When α-Gd₂S₃ is calculated with DFT (PBE), the magnetic moment is 0.00 μB/formula unit.
When hexagonal SnCoHf (No. 189) is calculated with DFT (r2SCAN), the magnetic moment is 0.00 μB/formula unit.